First-principles data

HSE06 with spin–orbit coupling run on rhombohedral KYTe2 (space group No. 166), CB electrons finished: Seebeck coefficient (1e+18 cm⁻³ doping, 600 K) = -621 uV/K, Seebeck coefficient (1e+19 cm⁻³ doping, 600 K) = -424 uV/K, Seebeck coefficient (1e+20 cm⁻³ doping, 600 K) = -232 uV/K, Seebeck coefficient (1e+21 cm⁻³ doping, 600 K) = -83 uV/K
r2SCAN run on orthorhombic Sc2AgZn3 (space group No. 25) finished: elastic stiffness constant C11 = 112 GPa, elastic stiffness constant C12 = 57.4 GPa, elastic stiffness constant C13 = 42.8 GPa, elastic stiffness constant C22 = 165 GPa, elastic stiffness constant C23 = 72.1 GPa, elastic stiffness constant C33 = 181 GPa
r2SCAN run on monoclinic NaZrO(PO4) (space group No. 15) finished: hole mass parallel to the c-axis = 0.30 m_0
HSE06 run on trigonal In3AlP2Sb2 (space group No. 156) (remark: without LO-TO splitting) finished: highest-frequency Γ mode without LO–TO splitting = 414 cm⁻¹
r2SCAN run on hexagonal LaNiPt (space group No. 187) finished: average Bader charge of La = 1.62 e, average Bader charge of Ni = -0.31 e, average Bader charge of Pt = -1.31 e
r2SCAN+rVV10 run on V6Si5 (010) on Mg (10-11) finished: work of separation = 2.34 J/m², shortest interatomic distance across the interface = 2.65 angstrom, contact potential difference = 0.927 eV
r2SCAN+rVV10 run on orthorhombic FrRbTe (space group No. 62) finished: principal EFG component V_zz at the Fr site = 9.40 ×10²¹ V/m², η of the EFG at Fr = 0.45, principal EFG component V_zz at the Rb site = 1.52 ×10²¹ V/m², η of the EFG at Rb = 0.95, magnitude of the Rb quadrupole coupling constant = 4.90 MHz, highest Rb NQR frequency = 2.79 MHz
r2SCAN run on Ca2Cu2Al (space group C2/c) finished: DOS at the Fermi level = 0.63 per eV per atom